Computed values

crystal, space group, theory, result
CuCd2GaS4, #82, HSE06, total spin moment 0.00 μB/formula unit
L12 ThRh3, -, HSE06, magnetic moment per formula unit 0.27 μB
C3HSe, #63, r2SCAN+D4, net magnetic moment 0.00 μB per formula unit
CoRh2Pt, I-4m2, AM05, total spin moment 2.36 μB/formula unit